Calculated properties

When barium manganite in Pm-3m, No. 221 is calculated with r2SCAN+U, the cell volume is 59.65 Å³, the number of atoms in the cell is 5 and the volume per atom is 11.93 Å³.
When O₆SnSr₂Ti in I4/m, No. 87 is calculated with DFT (LDA), the volume of the unit cell is 245.3 Å³ and the number of atoms in the cell is 20.